First-principles data

formula & functional & longitudinal speed of sound [km/s] & transverse speed of sound [km/s] & Debye temperature [K] & expt. \\
\hline
tephroite (dimanganese silicate) & PBE+U & 6.64 & 3.42 & 493 & longitudinal speed of sound = 6.988 km/s (olivine, single crystal, 298 K, Hill average of single-crystal constants, resonance), transverse speed of sound = 3.634 km/s (300 K, isotropic average, from elastic constants), Debye temperature = 535.2 K (olivine, single crystal, 298 K, from elastic constants, Hill average of single-crystal constants, resonance) \\